Simulation summary

formula, symmetry, system, functional, remark, result
Ba3Te2O9, R-3c, -, r2SCAN, -, electric field gradient (EFG) V_zz at barium nuclei 3.78 ×10²¹ V/m²; (V_xx − V_yy)/V_zz at the Ba site 0.62; size of the Ba NMR quadrupolar coupling C_Q 21.6 MHz; highest ν_NQR(Ba) 11.4 MHz; electric field gradient (EFG) V_zz at tellurium nuclei 11.3 ×10²¹ V/m²; (V_xx − V_yy)/V_zz at the Te site 0.00
M'-type dysprosium tantalate, -, 600 K, r2SCAN, -, a-axis κ_ph within one 100 nm crystallite 3.3 W/m·K; intragrain lattice thermal conductivity along b for a grain size of 100 nm 2.4 W/m·K; intragranular κ_lat along the c axis (grain size 100 nm) 3.3 W/m·K
monoclinic lanthanum tantalate, -, interstitial tantalum, r²SCAN with HSE06 band edges, further charges may be stable, "zero-phonon line for hole capture in charge state +3 3.84 eV; lattice reorganization energy λ (h⁺ capture, initial q = +3) 1.29 eV; E_em (radiative h⁺ capture, initial charge +3) 2.55 eV; 300 K emission peak width (FWHM) for capture of a VBM hole by the +3 charge state 0.69 eV"
CrTiS3, "R-3, #148", -, r2SCAN, -, ω_p 1.28 eV; root mean square (RMS) electron velocity on the Fermi surface 2.28 ×10⁵ m/s; λ × ρ_0 73.4 ×10⁻¹⁶ Ω m²; minimum unscreened plasma frequency 1.22 eV; highest plasma frequency ω_p in any direction 1.39 eV; ρλ product along the best axis 63.4 ×10⁻¹⁶ Ω m²
monoclinic hafnia, "P21/c, #14", yttrium substitutional on hafnium next to a carbon substitutional on oxygen, HSE06, -, total magnetic moment in charge state +3 0 μB; total magnetic moment in charge state +2 1 μB; total magnetic moment in charge state 0 1 μB; total magnetic moment in charge state -2 1 μB; total magnetic moment in charge state -3 0 μB
ZrMoN, "P4/nmm, #129", under 12 GPa pressure, r2SCAN, -, ΔV/V -4.211 %
Cu2CdGeSe3Te, "Cm, #8", -, MACE-MPA-0 (machine-learned potential), -, average volume per atom 25.4 Å3/atom
Tl2CeAg2Te4, "C2/m, #12", -, r²SCAN+rVV10 shifted to the HSE06 gap, -, theoretical offset of the absorption onset above the band gap 0.48 eV; photon energy at which the direct absorption coefficient reaches 10 μm⁻¹ 1.61 eV; α_dir(589 nm) 29 per μm; photovoltaic efficiency limit of a 0.5 μm film from direct optical transitions 15.4 %